Task: estimate the r2SCAN result for Ca2ZnPN [P2_1/m].
Answer: linear pressure coefficient of Eg -14.2 meV/GPa, theoretical slope of Eg versus the natural logarithm of volume 0.96 eV, theoretical logarithmic volume derivative of the minimum direct bandgap 0.79 eV and bulk modulus under hydrostatic loading 67.7 GPa

Q: What does r2SCAN give for PdPtS2 [Pmna]?
A: The linear pressure coefficient of Eg is 15.7 meV/GPa, the theoretical slope of Eg versus the natural logarithm of volume is -1.85 eV, the theoretical logarithmic volume derivative of the minimum direct bandgap is -1.85 eV and the bulk modulus under hydrostatic loading is 117 GPa.